Simulation summary

Within r2SCAN, triclinic Ni4Pt7 intermetallic in P-1 is found to have an average Bader charge of Ni of 0.46 e and an average Bader charge of Pt of -0.27 e.
Within r²SCANh, Y7BiV8O32 in I-4 is found to have a density ρ of 5.12 g/cm^3 and a decomposition energy (negative if stable) of 23 meV per atom.
Within r²SCAN+U and HSE06, hexagonal KMn(CO3)F in P-6c2 (remark: signs depend on the cell's orientation) is found to have a piezoelectric coefficient e22 of -0.15 C/m2.
tetragonal ZrTi3Pd2 intermetallic in P4mm was studied in r2SCAN, where its unscreened free-electron (Drude) plasma energy equals 3.74 eV, its minimum unscreened plasma energy over polarizations equals 2.89 eV, its energy of the lowest-lying plasmon equals 11.97 eV, its −Re(ε)/Im(ε) at a wavelength of 633 nm equals 0.25, its solar absorptance of an opaque sample equals 38 % and its visible transmittance T_vis at a film thickness of 10 nm equals 17 %.